crystal & space group & system & functional & remark & result \\
\hline
HfAs & P4/nmm & - & DFT (r2SCAN) & doubtful & lowest optical phonon frequency at Γ (imaginary shown as negative) 35.61 1/cm \\
AlBN2 & No. 160 & pressurized to 1.5 GPa & DFT (r2SCAN) & - & lowest optical phonon frequency at Γ (imaginary shown as negative) 317.3 1/cm; orientation-averaged phonon thermal conductivity at room temperature 26.18 W/m·K; phonon thermal conductivity perpendicular to the c-axis at room temperature 20.53 W/m·K; average lattice thermal conductivity of the isotopically pure crystal at room temperature 26.46 W/m·K \\
TeSe2 & No. 5 & uniaxial strain ε = -2% along [010] & HSE06+D3 & - & lowest optical phonon frequency at Γ (imaginary shown as negative) 97.54 1/cm \\
Pb2STe & R-3m & at 2 GPa & r2SCAN+rVV10 & - & lowest optical phonon frequency at Γ (imaginary shown as negative) 56.41 1/cm \\
In3Ga2Al2As7 & I-4m2 & - & hybrid DFT (HSE06) & - & lowest optical phonon frequency at Γ (imaginary shown as negative) 41.73 1/cm \\
Ge11C5 & P3m1 & - & DFT (PBEsol) & - & lowest optical phonon frequency at Γ (imaginary shown as negative) -383.0 1/cm \\
CsCl-type TiRu & - & under +4.5% shear between [001] and [110] & DFT (LDA) & - & lowest optical phonon frequency at Γ (imaginary shown as negative) 223.8 1/cm \\
Ca3BBiO3 & No. 194 & cell parameters taken from Ca3BSbO3 & DFT (PBEsol) & - & lowest optical phonon frequency at Γ (imaginary shown as negative) 56.61 1/cm; mean high-frequency relative permittivity 6.038; orientationally averaged refractive index in the long-wavelength limit 2.457; birefringence Δn (ne − no) -0.161 \\
ordered In0.5Ga0.5Te & No. 160 & - & r2SCAN+D3(BJ) & - & lowest optical phonon frequency at Γ (imaginary shown as negative) 16.43 1/cm \\
InGa5Sb6 & No. 156 & - & PET-OMat-S (machine-learned potential) & - & lowest optical phonon frequency at Γ (imaginary shown as negative) 25.43 1/cm \\
MgTi4InN2 & No. 187 & - & DFT (PBEsol) & - & lowest optical phonon frequency at Γ (imaginary shown as negative) 79.90 1/cm; phonon-limited basal-plane resistivity at room temperature 48.07 micro-ohm cm; 300 K lattice-scattering resistivity along c 90.62 micro-ohm cm; λep 0.311; electron MFP at room temperature 5.126 nm \\
Rb2CaZn2S4 & No. 12 & - & PET-OMat-S (machine-learned potential) & - & lowest optical phonon frequency at Γ (imaginary shown as negative) 50.69 1/cm \\